* Al₂CaSe₂S₂ (113) surface (Cccm, No. 66), outermost layer CaAl₂, subsurface S, from the bulk band edges: HSE surface ionization potential (IP) 6.60 eV
* ThAsS (P4/nmm), (100) surface, 7.9 Å film: GGA-PBEsol surface ionization potential (IP) 4.31 eV
* ZrBaN₂ (001) surface (P4/nmm, No. 129): r²SCAN surface ionization potential (IP) 2.21 eV
* Mg₅SeS₄ (110) surface (I4/mmm, No. 139), outermost layer Mg₅SeS₄, subsurface Mg₅SeS₄, from the bulk band edges: r²SCAN surface ionization potential (IP) 5.48 eV
* MgCN₂ (101̄0) surface (P6₃/mmc, No. 194), outermost layer CN₂, subsurface 2 Mg, from the bulk band edges: HSE surface ionization potential (IP) 6.99 eV
* AuLaSe₂ (110) surface (Pbcm, No. 57), outermost layer Se, subsurface La, from the bulk band edges: r²SCAN+rVV10 surface ionization potential (IP) 4.98 eV
* Bi3SbTe6 (P21/m), (10-2) surface, ending in Te over Te and SbTe2, from the bulk band edges: r²SCAN+rVV10 surface ionization potential (IP) 5.14 eV
* BaSiN₂ (010) surface (Cmce, No. 64), outermost layer Ba, subsurface 2 N, from the bulk band edges: HSE (remark: The ionisation energy lies outside the usual range, so it may be wrong) surface ionization potential (IP) 2.05 eV
* NbCa₆O₈ (110) surface (Fm3̄m, No. 225), outermost layer half a layer of Ca, subsurface 2 O, from the bulk band edges: r²SCAN surface ionization potential (IP) 2.75 eV
* Mn2Nb2O7 (C2/m), (021) surface, ending in O over O, from the bulk band edges: HSE surface ionization potential (IP) 7.71 eV
* AlCrF6 (R-3), (10-14) surface, ending in 2 F over AlCrF2, from the bulk band edges: r²SCAN+U surface ionization potential (IP) 9.78 eV
* AlNiLa₃S₇ (112̄0) surface (P6₃, No. 173), outermost layer half a layer of S, subsurface half a layer of Ni₂Al₂S₂, half a layer of S and La, from the bulk band edges: r²SCAN surface ionization potential (IP) 5.73 eV
* ZnMgS₂ (010) surface (Pnma, No. 62), t_film = 7.3 Å: GGA-PBEsol (remark: doubtful: the cells may differ in a second way, such as a distortion that only some of them made, so their differences needn't come from the stated change) surface ionization potential (IP) 6.17 eV
* RuAsTe (100) surface (P2₁/c, No. 14): r²SCAN surface ionization potential (IP) 5.20 eV
* Sb₂TeSe₂ (0001) surface (R3̄m, No. 166): r²SCAN+rVV10 surface ionization potential (IP) 5.41 eV
* CuGeO₃ (022̄1) surface (R3̄, No. 148), outermost layer Cu, subsurface O (out of CuO₂), O (out of GeO₂), O (out of GeO), Ge (out of GeO), GeO (out of GeO₂), O, CuO (out of CuO₂), Cu, O, O and GeO, from the bulk band edges: r²SCAN surface ionization potential (IP) 6.17 eV
* SnZnAsP (101) surface (I2₁2₁2₁, No. 24), outermost layer half a layer of P, subsurface Zn, from the bulk band edges: r²SCAN surface ionization potential (IP) 4.91 eV
* CdBeSe₂ (110) surface (I4̄2d, No. 122), t_film = 6.0 Å: HSE surface ionization potential (IP) 6.55 eV
* PdCs₂I₂Br₄ (112) surface (I4/mmm, No. 139), outermost layer Br, subsurface I, from the bulk band edges: r²SCAN+rVV10 surface ionization potential (IP) 5.84 eV
* BiCr3(BO3)4 (R32), (10-11) surface, ending in O over O and Cr, from the bulk band edges: HSE surface ionization potential (IP) 7.24 eV
* BiSe₂ (001) surface (C2/m, No. 12), outermost layer Se, subsurface Bi, from the bulk band edges: r²SCAN+rVV10 surface ionization potential (IP) 4.96 eV
* Zn₄CdTe₄Se (152) surface (Imm2, No. 44), outermost layer CdSe, subsurface Zn₄Te₄, from the bulk band edges: HSE surface ionization potential (IP) 5.70 eV
* ZrAgYS₄ (001) surface (Imma, No. 74), outermost layer Ag, subsurface 2 S, from the bulk band edges: r²SCAN surface ionization potential (IP) 5.42 eV
* ScTlTe₂ (0001) surface (R3̄m, No. 166): r²SCAN+rVV10 surface ionization potential (IP) 3.57 eV